tetragonal Ba2SnPbO6 (space group P4/mmm, no. 123) by DFT-PBEsol → volume of the conventional unit cell 149.7 Å³, number of atoms in the cell 10, volume per atom 14.97 Å³
hexagonal TiAlB4 (space group P6/mmm, no. 191) by DFT-r2SCAN → volume of the conventional unit cell 51.06 Å³, number of atoms in the cell 6, volume per atom 8.510 Å³
orthorhombic Cu2CdSnSe2S2 (space group Fmm2, no. 42) by BLYP → volume of the unit cell (Z = 4) 818.6 Å³, volume per atom 25.58 Å³
NaCu2ZnS3 (space group R3m) by DFT-r2SCAN → volume of the unit cell (hexagonal axes, 21 atoms) 375.9 Å³, volume per atom 17.90 Å³
trigonal Au5Ag4Sb (space group P3m1, no. 156) by DFT-r2SCAN → unit cell volume (10 atoms) 205.1 Å³
tetragonal RuPtIr4Si6 (space group I-42m, no. 121) by DFT (LDA) → cell volume V (24 atoms) 370.0 Å³
SnSi2O6 (space group C222) by rigid-ion Morse (force field) → volume of the unit cell (18 atoms) 302.5 Å³
trigonal WVS3Se (space group P3m1, no. 156) by rVV10 → unit cell volume (Z = 1) 113.4 Å³, volume per atom 18.90 Å³
monoclinic PbSn2O3 (space group P2_1/m, no. 11) by DFT-PBEsol → volume of the unit cell 218.4 Å³, number of atoms in the cell 12
CdSiAsP (space group I212121) by DFT-r2SCAN → volume of the unit cell (16 atoms) 361.0 Å³
orthorhombic Fe3Cu (space group Cmmm, no. 65) by EAM (force field) → unit-cell volume (8 atoms) 95.36 Å³, volume per atom 11.92 Å³
monoclinic Cd2ZnO2Cl2 (space group C2/m, no. 12) by SevenNet-l3i5 (machine-learned potential) → cell volume 255.3 Å³, number of atoms in the cell 14